| Crystal | Space group | Case | Functional | WF [eV] |
|---|---|---|---|---|
| A15 SbV3(211) surface | - | - | r²SCAN | 4.04 |
| La3N3Pd2Si2(100) surface | I4/mmm, no. 139 | 5.8 Å film | r²SCAN | 2.71 |
| Ag2AuSe4Si(100) surface | I-42m, no. 121 | 14.4 Å film | HSE06 | 6.08 |
| Au3Ge2(100) surface | P-1, no. 2 | 19.5 Å film | r²SCAN | 4.75 |